| compound | symmetry | theory | remark | result |
|---|---|---|---|---|
| CaSiP$_2$ | I$\bar{4}$2d | HSEsol | - | magnetic moment 0.00 μB/formula unit |
| CoNi$_7$ | Cmmm | r²SCAN+rVV10 | doubtful: the run may have ended in a false, metastable or unconverged electronic or spin state; another spin order may be lower | total magnetic moment 4.98 μB/formula unit |
| Er$_6$Cu$_{16}$Al$_7$ | Fm$\bar{3}$m | r2SCAN | 4f moments left out | net magnetic moment 0.00 μB per formula unit |
| Na2Ba2P | P-3m1 | optB86b-vdW | - | magnetic moment 0.00 μB/formula unit |